Computed values

Task: estimate the spin-polarised G₀W₀@r2SCAN (with PBEsol+U's spin-orbit coupling added) result for LiLa2FeO6 (R-3) (start: r²SCAN).
Answer: band gap by G0W0 from r2SCAN with spin-orbit coupling 2.44 eV, splitting of the conduction edge between the spins by G0W0 from r2SCAN with spin-orbit coupling 0.00 eV and margin from the conduction edge up to the lowest empty d level by G0W0 from r2SCAN with spin-orbit coupling 0.00 eV